| Formula | Symmetry | Functional | Result |
|---|---|---|---|
| LiTlRuBr6 | P312, #149 | r2SCAN+rVV10 shifted to the HSE06 gap | calculated excess of the optical onset over the energy gap 0.00 eV; photon energy hν at the 10 per micron onset of direct absorption 1.10 eV; α at 589 nm (direct transitions only) 15 per μm; photovoltaic efficiency limit of a 0.5 μm film from direct optical transitions 31.8 % |
| C4H6Cl4Cu4N4 | P21/c, #14 | r2SCAN+rVV10 shifted to the HSE06 gap | calculated excess of the optical onset over the energy gap 0.09 eV; photon energy hν at the 10 per micron onset of direct absorption 1.41 eV; α at 589 nm (direct transitions only) 29 per μm; photovoltaic efficiency limit of a 0.5 μm film from direct optical transitions 30.6 % |
| ScAlSe3 | Ama2, #40 | r2SCAN+rVV10 shifted to the HSE06 gap | calculated excess of the optical onset over the energy gap 0.13 eV; photon energy hν at the 10 per micron onset of direct absorption 3.02 eV; α at 589 nm (direct transitions only) 0.00 per μm; photovoltaic efficiency limit of a 0.5 μm film from direct optical transitions 11.2 % |
| Li8Bi2Po | Immm, #71 | r2SCAN shifted to the HSE06 gap with spin–orbit coupling | calculated excess of the optical onset over the energy gap 0.33 eV; photon energy hν at the 10 per micron onset of direct absorption 2.16 eV; α at 589 nm (direct transitions only) 8.2 per μm; photovoltaic efficiency limit of a 0.5 μm film from direct optical transitions 15.2 % |
| InCr5S8 | P1, #1 | r2SCAN shifted to the HSE06 gap | calculated excess of the optical onset over the energy gap 0.12 eV; photon energy hν at the 10 per micron onset of direct absorption 1.94 eV; α at 589 nm (direct transitions only) 16 per μm; photovoltaic efficiency limit of a 0.5 μm film from direct optical transitions 25.4 % |
| Ba3BiRu2O9 | C2/c, #15 | r2SCAN shifted to the HSE06 gap | calculated excess of the optical onset over the energy gap 0.05 eV; photon energy hν at the 10 per micron onset of direct absorption 1.95 eV; α at 589 nm (direct transitions only) 5.9 per μm; photovoltaic efficiency limit of a 0.5 μm film from direct optical transitions 24.4 % |
| lithium nitridoferrate(II) | P-1, #2 | r2SCAN shifted to the HSE06 gap | calculated excess of the optical onset over the energy gap 0.35 eV; photon energy hν at the 10 per micron onset of direct absorption 2.18 eV; α at 589 nm (direct transitions only) 6.9 per μm; photovoltaic efficiency limit of a 0.5 μm film from direct optical transitions 19.8 % |
| manganese tetrathiomolybdate | P-6m2, #187 | r2SCAN+rVV10 shifted to the HSE06 gap | calculated excess of the optical onset over the energy gap 0.63 eV; photon energy hν at the 10 per micron onset of direct absorption 1.95 eV; α at 589 nm (direct transitions only) 15 per μm; photovoltaic efficiency limit of a 0.5 μm film from direct optical transitions 16.1 % |
| FrRhF4 | C2/c, #15 | r2SCAN shifted to the HSE06 gap | calculated excess of the optical onset over the energy gap 0.12 eV; photon energy hν at the 10 per micron onset of direct absorption 3.27 eV; α at 589 nm (direct transitions only) 0.00 per μm; photovoltaic efficiency limit of a 0.5 μm film from direct optical transitions 8.4 % |
| Li2HfTiRh2Sn2 | P-4m2, #115 | r2SCAN shifted to the HSE06 gap | calculated excess of the optical onset over the energy gap 0.30 eV; photon energy hν at the 10 per micron onset of direct absorption 2.04 eV; α at 589 nm (direct transitions only) 17 per μm; photovoltaic efficiency limit of a 0.5 μm film from direct optical transitions 20.5 % |
| C8H10FeO4 | P-1 | r2SCAN+rVV10 shifted to the HSE06 gap | calculated excess of the optical onset over the energy gap 0.00 eV |
| BaIn4Se7 | Pmn21, #31 | r2SCAN+rVV10 shifted to the HSE06 gap | calculated excess of the optical onset over the energy gap 0.17 eV; photon energy hν at the 10 per micron onset of direct absorption 2.87 eV; α at 589 nm (direct transitions only) 0.32 per μm; photovoltaic efficiency limit of a 0.5 μm film from direct optical transitions 17.3 % |
| KPd2O3 | R-3m | r2SCAN shifted to the HSE06 gap | calculated excess of the optical onset over the energy gap 0.29 eV; photon energy hν at the 10 per micron onset of direct absorption 2.77 eV; α at 589 nm (direct transitions only) 0.71 per μm; photovoltaic efficiency limit of a 0.5 μm film from direct optical transitions 12.2 % |
| zinc titanium nitride | P3m1, #156 | r2SCAN shifted to the HSE06 gap | calculated excess of the optical onset over the energy gap 0.34 eV; photon energy hν at the 10 per micron onset of direct absorption 2.65 eV; α at 589 nm (direct transitions only) 0.00 per μm; photovoltaic efficiency limit of a 0.5 μm film from direct optical transitions 10.7 % |
| Na2TlReCl8 | P2/m | r2SCAN+rVV10 shifted to the HSE06 gap | calculated excess of the optical onset over the energy gap 0.01 eV; photon energy hν at the 10 per micron onset of direct absorption 0.88 eV; photovoltaic efficiency limit of a 0.5 μm film from direct optical transitions 26.5 % |
| Sc3NpS6 | P21/m, #11 | r2SCAN shifted to the HSE06 gap | calculated excess of the optical onset over the energy gap 0.15 eV; photon energy hν at the 10 per micron onset of direct absorption 2.61 eV; α at 589 nm (direct transitions only) 4.1 per μm; photovoltaic efficiency limit of a 0.5 μm film from direct optical transitions 26.2 % |